DFT-PBEsol gives RbCu3O2 [P-3m1] a volume of the conventional unit cell (Z = 1) of 115.3 Å³.
DFT-r2SCAN gives Sn3Cu5PtLi3 [Cmc21, orthorhombic] a unit cell volume of 734.4 Å³ and a number of atoms in the cell of 48.
PET-OMat-S (machine-learned potential) gives Al2GaSb3 [P63mc, hexagonal] a volume of the conventional unit cell of 362.2 Å³ and a number of atoms in the cell of 12.
DFT-PBE predicts that SnAs2S5 [C2, monoclinic] has a conventional cell volume of 619.2 Å³, a number of formula units Z of 2 and a volume per atom of 38.70 Å³.